DFT results

At the DFT-r2SCAN level, rhombohedral Al3O3(PO4) (R3m) (evaluated at temperature T = 600 K) shows a phonon thermal conductivity of 6.4 W/m-K, an isotopically pure κph of 6.4 W/m-K, a κph with boundary scattering for 100 nm grains of 5.0 W/m-K, a thermal diffusivity due to phonons of 1.8 mm²/s, an isochoric volumetric heat capacity of 3.50 MJ/(m³ K) and a mode-heat-capacity-weighted average anharmonic linewidth as a percentage of frequency of 2.9. According to DFT-r2SCAN, cubic Co2MnSe4 (Fd-3m) has a ⟨V_Bader⟩(Co) of 10.5 Å^3, a ⟨V_Bader⟩(Mn) of 14.9 Å^3 and a ⟨V_Bader⟩(Se) of 24.0 Å^3.